Task: estimate the r2SCAN + spin-orbit coupling result for electron carriers in Ho1 Ir1 Si3 [I4mm] (remark: The undoped crystal's own electrons and holes change the coefficient by 10 μV/K or more up to 10²¹ per cm³ at 300 K, up to 10²¹ at 600 K and up to 10²¹ at 900 K, and the second set's often at heavier doping and lower temperature too. Those values, of which some even have their sign reversed, hang on the overlap, and on giving electrons and holes the same relaxation time. In the DFT code and without spin-orbit coupling, HSE06 gives these bands no gap).
Answer: Seebeck coefficient at 900 K (doping 1e+18 per cm³) 4 μV/K, Seebeck coefficient at 900 K (doping 1e+19 per cm³) 4 μV/K, Seebeck coefficient at 900 K (doping 1e+20 per cm³) 4 μV/K and Seebeck coefficient at 900 K (doping 1e+21 per cm³) 3 μV/K

Task: estimate the r2SCAN+rVV10 result for Ho3 Li4 Sc1 Te8 [P-3m1].
Answer: shear modulus 25 GPa and Young's modulus 62 GPa

Q: What does HSE06 give for O2 Sr1 [Pa-3]?
A: The lowest optical phonon at the zone centre (negative if imaginary) is 86.79 cm⁻¹.

Q: What does PET-OMat-S (machine-learned potential) give for Cu1 Ga6 Pd5 [Cmmm]?
A: The lowest optical phonon at the zone centre (negative if imaginary) is -26.84 cm⁻¹.

Task: estimate the r²SCAN result for Ag2 As1 Cu1 S4 [I-4].
Answer: mean on site force constant (Ag) 43 N/m, mean on site force constant (Cu) 66 N/m, mean on site force constant (As) 241 N/m and mean on site force constant (S) 125 N/m

Task: estimate the r²SCAN result for YCrFe11 [Imm2].
Answer: nearest neighbours (Cr–Fe) 2.36 Å, nearest neighbours (Fe–Fe) 2.39 Å and nearest neighbours (Y–Fe) 2.99 Å

Task: estimate the r2SCAN+U shifted to the HSE06 gap result for F8 Li2 V1 Yb1 [I-4].
Answer: refractive index at 589 nm (across c) 1.52 and refractive index at 589 nm (along c) 1.55

Q: What does r²SCAN give for C1 Cd1 N2 [R-3m]?
A: The field gradient Vzz (Cd) is 4.16 ×10²¹ V/m², the field gradient's asymmetry (Cd) is 0.00, the field gradient Vzz (C) is -4.15 ×10²¹ V/m², the field gradient's asymmetry (C) is 0.00, the field gradient Vzz (N) is 1.31 ×10²¹ V/m² and the field gradient's asymmetry (N) is 0.00.

Q: What does r2SCAN+rVV10 give for Ce1 Te2 [P4/nmm]?
A: The band centre from the Fermi level (filled shells, Te 5p) is -3.06 eV.

Task: estimate the r2SCAN+rVV10 result for Ag1 Se3 U1 [R-3].
Answer: volume 26 Å³/atom

Q: What does r2SCAN+U give for O3 Ti2 [C2/m]?
A: The electron mass (at 6° from c) is 1.3 m_e, the electron mass (along b) is 1.8 m_e and the electron mass (at 6° from the normal to the bc plane) is 2.3 m_e.

Q: What does r2SCAN+rVV10 give for Ag2 Hg1 S1 Sn1 Te3 [Cm]?
A: The hole mass (at 11° from the normal to the bc plane) is 0.24 m_e, the hole mass (at 11° from c) is 0.93 m_e and the hole mass (along b) is 1.5 m_e.